Simulation summary

Within r²SCAN, AlB2-type LuB$_2$ [P6/mmm] is found to have a formation energy of -0.75 eV per atom. cubic Zn$_3$In$_3$Sn$_2$P$_6$ [I-43m] was studied in r²SCAN, where its computed smallest valence-to-conduction band separation at the same k-point equals 1.09 eV. Within MACE-MPA-0 (machine-learned potential), rhombohedral InGa$_5$B$_2$N$_8$ [R3m] (remark: without LO-TO splitting) is found to have a highest optical phonon frequency at Γ of 1087 cm^-1. Within SOGGA, tetragonal SrMg$_2$PtIn [I4mm] (remark: doubtful: it includes the strain energy of another functional's geometry) is found to have a formation energy of -0.45 eV per atom. Electrons in orthorhombic CsYCdSe$_3$ [Cmcm] was studied in HSE06 with spin–orbit coupling, where its S at carrier concentration 1e+18 cm⁻³ and T = 600 K equals -575 μV/K, its S at carrier concentration 1e+19 cm⁻³ and T = 600 K equals -378 μV/K, its S at carrier concentration 1e+20 cm⁻³ and T = 600 K equals -195 μV/K and its S at carrier concentration 1e+21 cm⁻³ and T = 600 K equals -80 μV/K. orthorhombic CdZnCo$_2$F$_8$ [Cmmm] (at 300 K) was studied in r2SCAN+U, where its 100 × F$_{cubic}$/F$_{harmonic}$ at classical thermal displacements equals 22, its percent of heat-carrying phonon scattering due to four-phonon processes equals 19 and its Wigner coherence term as a percentage of total κ$_L$ equals 13. monoclinic Ni$_2$Pd$_2$Pt$_5$ [C2/m] was studied in r²SCAN, where its magnetization M equals 0.44 μB/atom. Within TASK, rhombohedral Cd$_6$BeS$_7$ [R3m] is found to have an electron effective mass m* of 0.25 m₀.